Task: estimate the r²SCAN+rVV10 result for orthorhombic Cr2OSCl2 (Pmm2, no. 25).
Answer: cell volume V (Z = 1) 108.8 Å³ and volume per atom 18.12 Å³

Task: estimate the vdW-DF-C09 result for kesterite Cu2CdGeSe4.
Answer: cell volume V (Z = 2) 371.3 Å³

Q: What does r²SCAN give for monoclinic AgZnVS2O2 (C2, no. 5)?
A: The cell volume V is 265.2 Å³, the number of atoms in the cell is 14 and the volume per atom is 18.95 Å³.

Q: What does r²SCAN give for dhcp Sm (P63/mmc)?
A: The cell volume V (4 atoms) is 136.2 Å³.

Q: What does PET-OMAD-S (machine-learned potential) give for monoclinic Zr4Mo (C2/m, no. 12)?
A: The cell volume V (10 atoms) is 203.8 Å³.

Task: estimate the r²SCAN+rVV10 result for orthorhombic LuHf5CoTe2 (Amm2, no. 38).
Answer: cell volume V (18 atoms) 370.8 Å³

Q: What does r²SCAN give for SrLa7Cr4Ru4O24 (P1)?
A: The cell volume V is 484.0 Å³ and the number of atoms in the cell is 40.

Task: estimate the r²SCAN+U result for triclinic NiMn3Am4O12 (P-1, no. 2).
Answer: cell volume V 231.0 Å³ and number of atoms in the cell 20

Q: What does r²SCAN+rVV10 give for monoclinic CsPO3 (P21/c, no. 14)?
A: The cell volume V is 382.0 Å³ and the number of formula units Z is 4.

Task: estimate the PBE result for orthorhombic ordered Nb0.25Ta0.75Ge (Pmmm, no. 47).
Answer: cell volume V 136.1 Å³ and number of atoms in the cell 8

Q: What does r²SCAN+rVV10 give for monoclinic C15H12N2O2 (Cc, no. 9)?
A: The cell volume V (124 atoms) is 1205 Å³.

Task: estimate the r²SCAN+rVV10 result for orthorhombic CrSi2 (Fddd, no. 70).
Answer: cell volume V 276.3 Å³, number of atoms in the cell 24 and volume per atom 11.51 Å³